First-principles data

Cu Σ5(310) with Ta / our DFT code (PBE) / grain boundary formation energy 0.028 J/m2 / segregation energy E_seg -1.12 eV per solute / solute embrittlement potency (EP) -0.906 eV per solute / segregation energy of the most weakly bound solute -1.12 eV
Σ5(310) Ir bicrystal with B and H at the boundary / VASP (PBEsol) / grain boundary formation energy 0.011 J/m2 / GB expansion 0.632 Å